{"formula": "GaZr3O", "sg": "Cmcm", "xc": "linear response in r2SCAN", "electron-phonon coupling λ": 0.46}